{"formula": "Ti3GaN2", "sg": "P63/mmc", "xc": "GGA-PBEsol", "density of states N(E) averaged over approximately EF ± 0.4 eV [states/eV per atom]": 0.475, "Voigt–Reuss–Hill shear modulus [GPa]": 131.0, "isotropic Young's modulus in the Voigt–Reuss–Hill (VRH) scheme [GPa]": 321.3, "elastic constant C11 [GPa]": 364.5, "elastic constant C12 [GPa]": 89.51, "elastic constant C13 [GPa]": 129.4}
{"formula": "HfV2SnS8", "sg": "P2/m", "case": "no spin", "xc": "r2SCAN+D3(BJ)", "a [Å]": 6.095, "lattice constant b [Å]": 3.432, "lattice constant c [Å]": 11.45, "theoretical density [g cm⁻³]": 4.546, "mean nearest-neighbor separation [Å]": 2.406}
{"formula": "WV4Al", "sg": "F-43m", "xc": "rMS-RPBEl", "remark": "doubtful: it includes the strain energy of another functional's geometry", "heat of formation [eV per atom]": 0.0}
{"formula": "hexagonal YGaO3", "sg": "P63cm", "case": "at 300 K", "xc": "r²SCAN", "frequency at 50% cumulative lattice thermal conductivity for 100 nm grains [cm^-1]": 87, "frequency at 90% cumulative lattice thermal conductivity for 100 nm grains [cm^-1]": 188}